## 4H-silicon carbide, antisite silicon on the carbon sublattice complexed with vanadium incorporated on the silicon sublattice
HSE results
binding energy for (Si_C-V_Si)^{•••} formed from Si_C^{•} + V_Si^{•} + h⁺ (positive if bound): 1.67 eV
binding energy for (Si_C-V_Si)^{••} formed from Si_C^{•} + V_Si^{•} (positive if bound): 1.50 eV
binding energy for (Si_C-V_Si)^{•} formed from Si_C^{×} + V_Si^{•} (positive if bound): 1.07 eV
binding energy for (Si_C-V_Si)^{×} formed from Si_C^{×} + V_Si^{×} (positive if bound): 0.79 eV
binding energy for (Si_C-V_Si)′ formed from Si_C^{×} + V_Si′ (positive if bound): 0.55 eV

## HfZrO4 (Pc), Sr on Hf's site next to Ta on Hf's site, an ordered alloy
r²SCAN results
binding energy for (Sr_Hf-Ta_Hf)′ formed from Sr_Hf′′ + Ta_Hf^{•} (positive if bound): 0.45 eV
binding energy for (Sr_Hf-Ta_Hf)′′ formed from Sr_Hf′′ + Ta_Hf^{×} (positive if bound): 0.11 eV
binding energy for (Sr_Hf-Ta_Hf)′′′ formed from Sr_Hf′′ + Ta_Hf′ (positive if bound): -0.08 eV